Simulation summary

According to Meep, on r2SCAN+rVV10 with the gap of HSE06, CdAlSbSe (Pmn2_1, no. 31) has a zone efficiency of a planar lens at 633 nm of 48 %.